Crystal & Symmetry & System & Functional & Remark & Result & experiment \\
\hline
monoclinic MoAs2 (molybdenum diarsenide) & C2/m, #12 & initial space group C2/m & GGA-PBEsol & - & lowest optical phonon at the zone centre (negative if imaginary) 138.5 cm⁻¹; mean linear thermal expansion coefficient at 300 K 7.820 10⁻⁶/K; mean Grüneisen parameter at 300 K 1.556; heat capacity at constant pressure at 300 K 70.86 J/(mol K); entropy at 298.15 K 87.57 J/(mol K) & - \\
Pd2CuIn & I4/mmm & - & PBEsol+DMFT & - & electronic heat capacity coefficient γ 2.400 mJ/(mol K²) & - \\
hexagonal BaSb & P-6m2, #187 & - & r²SCAN & - & entropy at 298.15 K 98.86 J/(mol K) & - \\
rhombohedral MgHf3Zr4N8 & R-3m, #166 & - & r²SCAN & - & energy above hull 36 meV/atom; cohesive energy 6.97 eV/atom; states at Fermi level 0.27 per eV per atom; unenhanced Sommerfeld coefficient 10.2 mJ/(mol K²); density 9.21 g/cm³; formation energy with spin-orbit coupling -1.856 eV/atom & - \\
TbAl3 & R-3m & - & r²SCAN & - & energy above hull 8 meV/atom; states at Fermi level 0.31 per eV per atom; unenhanced Sommerfeld coefficient 2.88 mJ/(mol K²); density 5.13 g/cm³ & TbAl3 (hexagonal): density 5.124 g/cm³ (X-ray density) \\
tetragonal HfNbSb & I4/mmm, #139 & - & r²SCAN & - & energy above hull 0.0 meV/atom; cohesive energy 5.60 eV/atom; states at Fermi level 0.51 per eV per atom; unenhanced Sommerfeld coefficient 3.60 mJ/(mol K²); density 10.42 g/cm³; formation energy with spin-orbit coupling -0.490 eV/atom & - \\
tetragonal MgPd3Au12 & P4/mmm, #123 & - & r²SCAN & - & energy above hull 16 meV/atom; cohesive energy 3.61 eV/atom; states at Fermi level 0.32 per eV per atom; unenhanced Sommerfeld coefficient 11.8 mJ/(mol K²); density 16.59 g/cm³; formation energy with spin-orbit coupling -0.174 eV/atom & - \\
Na2NiIO6 & C2/m & - & r²SCAN & - & energy above hull 141 meV/atom; cohesive energy 3.47 eV/atom; states at Fermi level 0.48 per eV per atom; unenhanced Sommerfeld coefficient 11.3 mJ/(mol K²); density 4.98 g/cm³; formation energy with spin-orbit coupling -0.946 eV/atom & - \\
tetragonal La2Pd4InSn3 & P-4m2, #115 & - & r²SCAN & - & energy above hull 0.0 meV/atom; cohesive energy 4.50 eV/atom; states at Fermi level 0.57 per eV per atom; unenhanced Sommerfeld coefficient 13.4 mJ/(mol K²); density 8.58 g/cm³; formation energy with spin-orbit coupling -0.855 eV/atom & - \\
tetragonal TiTa5Pt2 & P-4m2, #115 & - & r²SCAN & - & energy above hull 0.0 meV/atom; cohesive energy 7.50 eV/atom; states at Fermi level 0.70 per eV per atom; unenhanced Sommerfeld coefficient 13.12 mJ/(mol K²); density 16.44 g/cm³; formation energy with spin-orbit coupling -0.543 eV/atom & - \\
Zr6RhAs2 & P-62m & - & r²SCAN & - & energy above hull 24 meV/atom; cohesive energy 5.93 eV/atom; states at Fermi level 0.75 per eV per atom; unenhanced Sommerfeld coefficient 15.93 mJ/(mol K²); density 7.40 g/cm³ & - \\
hexagonal Hf2Sn & P6_3/mmc, #194 & - & r²SCAN, harmonic & - & ratio of the lowest phonon gap's upper edge to its lower (1 if there is no gap) by r2SCAN 1; zero-point energy by r2SCAN 22.5 meV per atom; vibrational entropy at 298 K by r2SCAN 121.2 J/(mol K) & - \\
tetragonal Ba2NiRh3Sn4 & P-4m2, #115 & - & r²SCAN & - & energy above hull 59 meV/atom; cohesive energy 4.36 eV/atom; states at Fermi level 0.73 per eV per atom; unenhanced Sommerfeld coefficient 17.3 mJ/(mol K²); density 7.99 g/cm³; formation energy with spin-orbit coupling -0.551 eV/atom & - \\
orthorhombic Y2HfO5 & Pnma, #62 & - & r²SCAN & - & isochoric heat capacity (50 K) 28.0 J/(mol K); isochoric heat capacity (100 K) 71.2 J/(mol K); isochoric heat capacity (200 K) 129.6 J/(mol K); isochoric heat capacity (298 K) 158.4 J/(mol K); isochoric heat capacity (600 K) 187.2 J/(mol K); isochoric heat capacity (1000 K) 194.4 J/(mol K) & - \\
orthorhombic Nb14WRh & Cmmm, #65 & - & r²SCAN & - & energy above hull 13 meV/atom; cohesive energy 6.55 eV/atom; states at Fermi level 0.95 per eV per atom; unenhanced Sommerfeld coefficient 36.0 mJ/(mol K²); density 9.40 g/cm³; formation energy with spin-orbit coupling -0.082 eV/atom & - \\
tetragonal BaMnAsF & P4/nmm, #129 & - & r²SCAN & - & isochoric heat capacity (50 K) 30.4 J/(mol K); isochoric heat capacity (100 K) 64.8 J/(mol K); isochoric heat capacity (200 K) 88.0 J/(mol K); isochoric heat capacity (298 K) 94.4 J/(mol K); isochoric heat capacity (600 K) 98.4 J/(mol K); isochoric heat capacity (1000 K) 99.2 J/(mol K) & - \\
rhombohedral CoPdPt2Se6 & R-3, #148 & - & PBEsol+DMFT & - & electronic heat capacity coefficient γ 14.93 mJ/(mol K²) & - \\
TaRh2Al & P4/mmm & - & PET-OMAD-S (machine-learned potential) & - & lowest optical phonon at the zone centre (negative if imaginary) 126.2 cm⁻¹; mean linear thermal expansion coefficient at 300 K 7.931 10⁻⁶/K; mean Grüneisen parameter at 300 K 1.900; heat capacity at constant pressure at 300 K 93.52 J/(mol K); entropy at 298.15 K 123.80 J/(mol K) & - \\
orthorhombic LaFe4Si & Cmmm, #65 & - & r²SCAN & - & energy above hull 144 meV/atom; cohesive energy 4.67 eV/atom; states at Fermi level 0.57 per eV per atom; unenhanced Sommerfeld coefficient 8.10 mJ/(mol K²); density 6.95 g/cm³ & - \\
SC16 GaAs & Pa-3 & - & r²SCAN & - & energy above hull 164 meV/atom; cohesive energy 3.14 eV/atom; states at Fermi level 0.002 per eV per atom; unenhanced Sommerfeld coefficient 0.010 mJ/(mol K²); density 5.70 g/cm³ & GaAs (F-43m): density 5.318 g/cm³ (298 K); GaAs (sphalerite, F-43m): cohesive energy 151.7 kcal/mol, or 3.289 eV per atom (heat of atomization from formation and evaporation heats) \\
monoclinic AgGa2Al6 & C2/c, #15 & - & r²SCAN & - & energy above hull 140 meV/atom; cohesive energy 3.21 eV/atom; states at Fermi level 0.36 per eV per atom; unenhanced Sommerfeld coefficient 7.74 mJ/(mol K²); density 4.28 g/cm³ & - \\
triclinic Ba2P2TeO9 & P-1, #2 & - & r²SCAN & - & volume at 300 K 15.62 Å³/atom; density at 300 K 4.62 g/cm³; static bulk modulus 54 GPa; bulk modulus at 0 K 52 GPa; bulk modulus at 300 K 51 GPa; heat capacity at constant pressure at 300 K 251 J/(mol K) & - \\
Ca8Bi5As & I-4 & - & r²SCAN+rVV10 & - & energy above hull 19 meV/atom; cohesive energy 3.47 eV/atom; states at Fermi level 0.62 per eV per atom; unenhanced Sommerfeld coefficient 20.3 mJ/(mol K²); density 5.62 g/cm³; formation energy with spin-orbit coupling -1.087 eV/atom & - \\
tetragonal Ba2Mg4InGe3 & P-4m2, #115 & - & r²SCAN & - & energy above hull 41 meV/atom; cohesive energy 3.00 eV/atom; states at Fermi level 0.29 per eV per atom; unenhanced Sommerfeld coefficient 6.9 mJ/(mol K²); density 4.55 g/cm³ & - \\
YRhCuAu & Pmmm & - & r²SCAN & - & energy above hull 81 meV/atom; cohesive energy 4.77 eV/atom; states at Fermi level 0.11 per eV per atom; unenhanced Sommerfeld coefficient 1.04 mJ/(mol K²); density 11.12 g/cm³; formation energy with spin-orbit coupling -0.566 eV/atom & - \\
tetragonal TiNi6Zn & P4/mmm, #123 & - & r²SCAN, harmonic & - & vibrational entropy at 298 K by r2SCAN 220.8 J/(mol K); highest phonon at Γ without the LO shift by r2SCAN 288 cm⁻¹; most imaginary phonon (negative, or 0 if there is none) by r2SCAN 0 cm⁻¹; lowest optical phonon at Γ (negative if imaginary) by r2SCAN 140 cm⁻¹; mean phonon frequency by r2SCAN 203 cm⁻¹; zero-point energy by r2SCAN 37.8 meV per atom & - \\
HfNiAu & Cmcm & - & r²SCAN & - & energy above hull 70 meV/atom; cohesive energy 5.31 eV/atom; states at Fermi level 0.32 per eV per atom; unenhanced Sommerfeld coefficient 2.28 mJ/(mol K²); density 14.76 g/cm³; formation energy with spin-orbit coupling -0.526 eV/atom & - \\
monoclinic RbPdAs & C2/m, #12 & - & r²SCAN+rVV10 & - & energy above hull 38 meV/atom; cohesive energy 3.27 eV/atom; states at Fermi level 0.36 per eV per atom; unenhanced Sommerfeld coefficient 2.52 mJ/(mol K²); density 5.66 g/cm³ & - \\
melt-quenched amorphous Sb57Te43 & - & - & r²SCAN+rVV10 & a learned potential made the glass & vibrational entropy at 300 K 6.03 k_B per atom; zero-point energy 17.0 meV/atom & - \\
orthorhombic CaFe2O4 (calcium ferrite) & Cmcm, #63 & - & a learned potential, harmonic, on a structure that the potential relaxed and DFT didn't & - & ratio of the lowest phonon gap's upper edge to its lower (1 if there is no gap) by a learned potential 1; zero-point energy by a learned potential 64.2 meV per atom; vibrational entropy at 298 K by a learned potential 125.3 J/(mol K) & CaFe2O4 (Pnma): standard entropy 145 J/(mol K) (298 K) \\
CaCl2·2H2O & Pbcn & - & r²SCAN+rVV10 & - & vibrational entropy (50 K) 22.5 J/(mol K); vibrational entropy (100 K) 64.8 J/(mol K); vibrational entropy (200 K) 137.7 J/(mol K); vibrational entropy (298 K) 192.6 J/(mol K); vibrational entropy (600 K) 305.1 J/(mol K); vibrational entropy (1000 K) 396.9 J/(mol K) & - \\
tetragonal Sc4PdAg3 & P4/mmm, #123 & - & r²SCAN & - & energy above hull 3 meV/atom; cohesive energy 4.03 eV/atom; states at Fermi level 0.68 per eV per atom; unenhanced Sommerfeld coefficient 12.80 mJ/(mol K²); density 6.53 g/cm³ & - \\